First-principles data

- infinite-layer LaNiO2: HSEsol (remark: doubtful) unit cell volume 51.05 Å³, number of atoms in the cell 4, volume per atom 12.76 Å³